Y4Ru3In in P4/mmm / r2SCAN meta-GGA / volume of the unit cell: 169.5 Å³ / number of formula units Z: 1 / volume per atom: 21.19 Å³
Cs2HfI6 in Fm-3m / PET-MAD-S 1.6 (machine-learned potential) / unit cell volume (Z = 4): 1609 Å³